First-principles data

| Compound | Symmetry | Method | Remark | Result |
|---|---|---|---|---|
| Zr(0001) coating on YF3(111) (β-YF3 structure) | - | r2SCAN+rVV10 | this method failed a lab check: a work of adhesion's change between two substrates | interfacial cleavage energy 1.27 J m⁻²; work of adhesion (capped at twice the metal surface energy) 1.27 J m⁻²; contact angle 111 ° |
| Cs3Cd2GeBr9 | P-3m1 | r2SCAN+rVV10 | - | conduction-band effective mass parallel to the ab plane 0.26 m0; electron m* (∥ c) 0.24 m0 |
| tetragonal ZnCdMg30O32 | P4/mmm, no. 123 | r²SCAN | - | electron effective mass m* 0.38 m0 |
| tetragonal BaTe3 | P-42_1m, no. 113 | HSEsol | - | volume 34 A^3/atom |